Simulation summary

- Y2AlSi2 (Immm): r2SCAN (remark: without LO-TO splitting) highest zone-center phonon 367 cm⁻¹
- In2Ga3P2Sb3 (R3m): PET-MAD-S 1.6 (machine-learned potential) lowest optical phonon at the zone centre (negative if imaginary) 29.62 cm⁻¹
- BaCu2O2 (I41/amd): HSE06 magnetic moment 0.00 μB per atom
- half-Heusler ZrNiGe: r2SCAN electron effective mass 0.69 electron masses
- PdP2O6 (Pmna): HSE06 longest distance from O to its first shell of neighbours 1.589 Å
- FeZnGe (Pmmm): HSE06 calculated band gap 0.00 eV
- Y2Cu5Bi (P4/mmm): r2SCAN calculated band gap 0.00 eV
- Sr4As2O(001) with a W2B(001) overlayer: r2SCAN+rVV10 (remark: this method failed a lab check: work of separation) work of separation 1.33 J/m²